Simulation summary

Q: What does rev-vdW-DF2 give for Pd3Se5Te (space group R3)?
A: The cell volume V (hexagonal axes) is 579.1 Å³, the number of formula units Z is 3 and the volume per atom is 21.45 Å³.